When hexagonal Zr4InGa (#187) is calculated with MACE-MPA-0 (machine-learned potential), the unit cell volume is 127.5 Å³ and the number of atoms in the cell is 6.
When face-centered cubic copper is calculated with LDA, the unit cell volume (4 atoms) is 43.92 Å³ and the volume per atom is 10.98 Å³.
When Heusler ScPd2Sn (Fm-3m) is calculated with PBEsol, the unit cell volume (Z = 4) is 274.0 Å³.
When tetragonal BaZnIn3 (#107) is calculated with PBEsol, the unit cell volume is 264.5 Å³ and the number of formula units Z is 2.
When monoclinic PbGe3Se4 (#8) is calculated with PBEsol, the unit cell volume (16 atoms) is 378.0 Å³.
When SnH2F2 (Im-3m) is calculated with r2SCAN+rVV10, the unit cell volume is 612.0 Å³ and the number of formula units Z is 6.
When monoclinic C30H32Cl2Cu2N6O2S2 (#12) is calculated with r2SCAN+rVV10, the unit cell volume (152 atoms) is 1465 Å³.
We ran PBEsol on tetragonal BaPtAl6 (#123) and found that its unit cell volume (Z = 1) is 162.5 Å³ and its volume per atom is 20.32 Å³.
When YIrO4 (P21/c) is calculated with r2SCAN, the unit cell volume is 289.4 Å³ and the number of atoms in the cell is 24.
When YZr2Rh (P4mm) is calculated with PBEsol, the unit cell volume is 85.16 Å³ and the number of formula units Z is 1.
We ran r2SCAN on Ca3Ru (Cmmm) and found that its unit cell volume is 534.4 Å³ and its number of formula units Z is 4.
When orthorhombic InAl2 (#71) is calculated with PET-MAD-S 1.6 (machine-learned potential), the unit cell volume is 115.7 Å³ and the number of atoms in the cell is 6.